Simulation summary

L12 Pt3Ti | GGA-PBEsol (remark: doubtful) | λ: 0.097